Calculated properties

crystal & symmetry & functional & result \\
\hline
CsRb3Cu2As2 & Pm & r²SCAN+rVV10 & effective hole mass along a direction 7° from the a axis 1.7 m_0; hole effective mass along the b axis 2.4 m_0; hole effective mass at 7 degrees from the direction perpendicular to the ab plane 3.8 m_0 \\
NaLiIn2Te4 & I-4, no. 82 & r²SCAN+D3(BJ) & static dielectric constant 8.6 \\